Calculated properties

According to r2SCAN, Zr$_{4}$Mo$_{4}$Re$_{3}$Ru (P3m1) has a magnetization M of 0.00 μB/atom.
At the r2SCAN+rVV10 level, KIn$_{4}$As$_{3}$ (P$\bar{3}$m1) shows a magnetization M of 0.00 μB/atom.
At the HSEsol level, Mg$_{4}$CdTe$_{5}$ (I$\bar{4}$) shows a magnetization M of 0.00 μB/atom.
At the r2SCAN level, CaScPd$_{2}$ (Fm$\bar{3}$m) shows a magnetization M of 0.00 μB/atom.